chalcopyrite AlCuSe2
functional: revPBE+D3
formation energy: -0.5 eV/atom

YBiP2O8 (I-4m2), Cl on the O site (Cl_O), lattice site 8i, frac. coords [0.32, 0, 0.1]
functional: hybrid DFT (HSE06)
transition level above valence band (+1/-1): 3.85 eV
transition level below conduction band (+1/-1): 2.39 eV

Nd2Zn6Ge3 (P-62m)
functional: DFT (r2SCAN)
formation energy: -0.5 eV/atom

Al2CuPtY (I4mm)
functional: DFT (r2SCAN)
resistivity times mean free path along worst axis: 16.6 ×10⁻¹⁶ Ω m²

SnZnMgSc (Pmmm)
functional: DFT (r2SCAN)
states at the Fermi level per eV per atom of its element (Sc 3d): 0.73
states at the Fermi level per eV per atom of its element (Zn 3d): 0.006
states at the Fermi level per eV per atom of its element (Sn 5s): 0.009
states at the Fermi level per eV per atom of its element (Sn 5p): 0.14

AgLaBaS3 (Cmcm), holes
functional: HSE06+SOC
highest power factor over relaxation time (300 K): 11 ×10¹⁰ W/(m K² s)
highest power factor over relaxation time (600 K): 27 ×10¹⁰ W/(m K² s)
highest power factor over relaxation time (900 K): 40 ×10¹⁰ W/(m K² s)

WSe2 (0001) [P6_3/mmc]/ScAlN2 (010) [Pmc2_1] [wurtzite (10-10)] interface, lattice match 2
functional: r2SCAN+rVV10
work of separation: 0.679 J/m²
shortest distance across: 2.89 Å
interface dipole: 0.483 eV

In4Sr4Ba5 (I4/m)
functional: DFT (r2SCAN)
mean Bader basin volume (Ba): 37.8 Å³
mean Bader basin volume (Sr): 28.0 Å³
mean Bader basin volume (In): 64.8 Å³

RuMgSi (P4/nmm)
functional: DFT (r2SCAN)
plasma frequency: 3.34 eV
rms Fermi velocity: 4.19 ×10⁵ m/s
resistivity times mean free path: 20.9 ×10⁻¹⁶ Ω m²
lowest plasma frequency: 2.00 eV
highest plasma frequency: 3.84 eV
resistivity times mean free path along best axis: 16.4 ×10⁻¹⁶ Ω m²

Zn5Cu6 (Immm)
functional: DFT (r2SCAN)
mean Bader charge (Cu): -0.12 e
mean Bader charge (Zn): 0.15 e

CaFeSi2O6 (C2/c)
functional: PET-OMat, Reuss's bound at 300 K, on a structure that the potential relaxed and DFT didn't
bulk modulus: 77 GPa
experimental value: bulk modulus 118 GPa (hedenbergite, adiabatic)

CdSb-type ZnAs
functional: DFT (r2SCAN)
density: 6.00 g/cm³
energy above competing phases: 23 meV/atom
cohesive energy: 2.37 eV/atom

GaLuB2O6 (R-3)
functional: DFT (r2SCAN)
elastic Debye temperature: 583.9 K

FeCsSiO4 (C2)
functional: hybrid DFT (HSE06)
computed least direct gap: 4.03 eV

Co3Si (Pm-3m), spin-restricted
functional: RPA@PBEsol
remark: doubtful: it includes the strain energy of another functional's geometry
energy relative to the ferromagnetic start: 27.77 meV per Co atom

Al12CuY4 (Im-3m)
functional: DFT (r2SCAN)
formation energy: -0.4 eV/atom

Mn2MgO4 (Cc)
functional: hybrid DFT (HSE06)
computed band gap: 2.2 eV

Rh6MoSi (P4/mmm)
functional: r2SCAN+SOC
density of states within about 0.2 eV of the Fermi level: 0.609 states/eV per atom

TiCs2TeSe2 (Cmcm)
functional: r2SCAN+rVV10
energy above hull: 0.0 meV/atom
cohesive energy: 3.82 eV/atom
density: 4.61 g/cm³
formation energy with spin-orbit coupling: -1.425 eV/atom

Ta3IrN (Cmcm)
functional: DFT (r2SCAN)
resistivity times mean free path along worst axis: 17.5 ×10⁻¹⁶ Ω m²

CuZr3Sc3Te2 (P-62m)
functional: DFT (r2SCAN)
field gradient Vzz (Te): -8.07 ×10²¹ V/m²
field gradient's asymmetry (Te): 0.00

Hg2Ge2P3As (C2)
functional: DFT (r2SCAN)
lowest optical phonon at the zone centre (negative if imaginary): 35.32 cm⁻¹

In2Pd3CoSe6 (P-3m1)
functional: DFT (r2SCAN)
states at the Fermi level per eV per atom of its element (Co 3d): 0.43
states at the Fermi level per eV per atom of its element (Pd 4d): 0.11
states at the Fermi level per eV per atom of its element (In 5s): 0.26
states at the Fermi level per eV per atom of its element (In 5p): 0.095
states at the Fermi level per eV per atom of its element (Se 4p): 0.13

Ni0.5Mg0.5O (Fm-3m), disordered solid solution
functional: r2SCAN+U
mean nearest neighbour distances (Ni–O): 2.10 Å
mean nearest neighbour distances (Mg–O): 2.09 Å